First-principles data

Within HSE06 with spin–orbit coupling, In₀.₁₈₇₅Al₀.₁₈₇₅Ga₀.₆₂₅N/Al₀.₆₂₅In₀.₃₇₅N, (0001) orientation, at the in-plane lattice constant of GaN is found to have a calculated energy gap of In₀.₁₈₇₅Al₀.₁₈₇₅Ga₀.₆₂₅N of 2.895 eV.